Compound & Symmetry & System & Functional & Result \\
\hline
vanadium chromium gallium germanide (V$_{3}$Cr$_{3}$GaGe) & Ia$\bar{3}$ & - & r²SCAN & net magnetization 0.27 Bohr magnetons per atom \\
B$_{9}$MgN & R$\bar{3}$m & - & the study of doping limits (r2SCAN, against HSE06's band edges) & p-type doping limit relative to the valence band maximum -0.57 eV; n-type doping limit below the CBM 0.04 eV \\
Cu$_{3}$STe$_{2}$ & Cmcm & - & r²SCAN & resistivity–mean free path product along the worst axis 89.9 ×10⁻¹⁶ Ω m² \\
Al$_{2}$SiTe & I$\bar{4}$2d & Ti$_{Al}$, in the growth limit that most favours this defect & r2SCAN+rVV10 with HSE06 band edges & energy of defect formation with the Fermi level at the gap centre 2.75 eV \\